DFT results

Task: estimate the DFT (PBEsol) result for ZnCdMg2S4 [Cm, No. 8].
Answer: cell volume 355.2 Å³ and number of atoms in the cell 16

Task: estimate the r2SCAN meta-GGA result for Pb5Ge3Si2 [R3m, No. 160].
Answer: conventional cell volume (hexagonal axes) 858.7 Å³ and number of formula units Z 3

Task: estimate the r2SCAN meta-GGA result for La2MoO6 [P21/c].
Answer: unit cell volume 228.4 Å³ and number of atoms in the cell 18

Q: What does B3LYP+SOC give for TaLuS4 [C2/c, No. 15]?
A: The cell volume V (24 atoms) is 530.8 Å³.

Task: estimate the r2SCAN meta-GGA result for Li2Cu3Be [R-3m].
Answer: unit cell volume (hexagonal axes) 223.2 Å³ and number of formula units Z 3

Task: estimate the r2SCAN meta-GGA result for AlPrGe [I41md, No. 109].
Answer: cell volume (Z = 4) 275.9 Å³

Task: estimate the DFT (PBEsol) result for Al2InYO6 [R3, No. 146].
Answer: cell volume (hexagonal axes) 327.2 Å³ and number of formula units Z 3

Q: What does DFT-LDA give for B2 TiNi [Pm-3m]?
A: The cell volume is 25.33 Å³ and the number of atoms in the cell is 2.

Q: What does r2SCAN meta-GGA give for lutetium orthovanadate [Cmcm, No. 63]?
A: The cell volume is 343.0 Å³ and the number of atoms in the cell is 24.

Q: What does PET-OMAD-S (machine-learned potential) give for α′-InAg3?
A: The volume of the unit cell (Z = 1) is 71.06 Å³ and the volume per atom is 17.77 Å³.

Q: What does DFT (PBE) give for CoCl2 [R-3m]?
A: The unit cell volume (hexagonal axes) is 218.6 Å³ and the number of atoms in the cell is 9.

Q: What does r²SCAN+U give for InNi4Tl3O14 [R-3m, No. 166]?
A: The volume of the conventional unit cell (hexagonal axes) is 693.0 Å³, the number of atoms in the cell is 66 and the volume per atom is 10.50 Å³.

Q: What does r2SCAN meta-GGA give for CaLiSeI [P63mc, No. 186]?
A: The unit-cell volume is 232.6 Å³ and the number of formula units Z is 2.

Task: estimate the CHGNet 0.3.0 (machine-learned potential) result for MnAs2O4 [P42/mbc, No. 135] (remark: not the ground state).
Answer: cell volume V (28 atoms) 451.4 Å³ and volume per atom 16.12 Å³

Task: estimate the DFT (PBEsol) result for Sn6CuAu3Pd2 [P-3m1, No. 164].
Answer: unit-cell volume 248.5 Å³ and number of formula units Z 1

Q: What does DFT (PBEsol) give for Al2Ga2PN3 [P3m1, No. 156]?
A: The unit cell volume is 104.1 Å³ and the number of atoms in the cell is 8.